PtPdHgIn (space group No. 47)
functional: r2SCAN
cell volume (Z = 1): 70.56 Å³
volume per atom: 17.64 Å³

Zn4Sn3GeN8 (space group No. 1)
functional: PBEsol
volume of the unit cell (16 atoms): 205.5 Å³

PdPtP4 (space group P2/m)
functional: r²SCAN+rVV10
volume of the unit cell (6 atoms): 96.00 Å³
volume per atom: 16.00 Å³

Na2SrGeBr6 (space group R3)
functional: LDA
conventional cell volume (hexagonal axes, 30 atoms): 879.8 Å³
volume per atom: 29.33 Å³

Ga4P2AsSb (space group No. 38)
functional: PBE
volume of the unit cell: 379.7 Å³
number of formula units Z: 2

SnSi3 (space group No. 115)
functional: PBEsol
volume of the unit cell: 92.78 Å³
number of atoms in the cell: 4
volume per atom: 23.20 Å³

La2Zr3RuSn2 (space group No. 123)
functional: r2SCAN
unit cell volume (Z = 2): 424.5 Å³
volume per atom: 26.53 Å³

NpTa3O10 (space group Fddd)
functional: r²SCAN+U
volume of the conventional unit cell (Z = 8): 1522 Å³